When Se2S (P1, triclinic) is calculated with PBE+D3(BJ), the cell volume V is 71.64 Å³ and the number of formula units Z is 1.
When C12H11ClN4O2Pd (C2/m, monoclinic) is calculated with r2SCAN+rVV10, the cell volume V is 1241 Å³ and the number of formula units Z is 4.
When CrNi4 (I4/m) is calculated with LDA, the cell volume V is 101.0 Å³ and the number of atoms in the cell is 10.
We ran PBEsol on double perovskite Ba2CdWO6 (Fm-3m, cubic) and found that its cell volume V (Z = 4) is 578.8 Å³.
When Mo24ZnSi7 (Im-3, cubic) is calculated with r2SCAN, the cell volume V is 934.4 Å³ and the number of atoms in the cell is 64.
When CaScRh2 (P4/mmm, tetragonal) is calculated with LDA, the cell volume V (4 atoms) is 68.37 Å³.
When vacancy-ordered double perovskite Cs2SnCl6 is calculated with PBE, the cell volume V (36 atoms) is 1207 Å³ and the volume per atom is 33.52 Å³.
When LuPd2Sb (Fm-3m, cubic) is calculated with PBE, the cell volume V is 308.3 Å³ and the number of atoms in the cell is 16.
When chalcopyrite CuInS2 is calculated with HSE06+D3, the cell volume V is 330.2 Å³ and the number of formula units Z is 4.
We ran rVV10 on Nb5Ru (P4/mmm, tetragonal) and found that its cell volume V (6 atoms) is 106.3 Å³.
When MgHg3Te4 (P-4m2, tetragonal) is calculated with vdW-DF-cx, the cell volume V is 272.6 Å³, the number of formula units Z is 1 and the volume per atom is 34.08 Å³.
We ran r2SCAN+rVV10 on FrLiI2 (P4/nmm, tetragonal) and found that its cell volume V (Z = 2) is 332.0 Å³.
When Au8Ga2Sb (C2/m, monoclinic) is calculated with r2SCAN, the cell volume V (22 atoms) is 409.6 Å³.
When Ti4CrFe2Pt (R3m) is calculated with SevenNet-0 (machine-learned potential), the cell volume V (hexagonal axes) is 332.2 Å³ and the number of atoms in the cell is 24.
We ran r2SCAN on NaNbO2 (P63/mmc) and found that its cell volume V is 86.96 Å³ and its number of formula units Z is 2.
When Be4ZnSe5 (I-4m2) is calculated with PBEsol+U, the cell volume V (Z = 2) is 357.7 Å³ and the volume per atom is 17.89 Å³.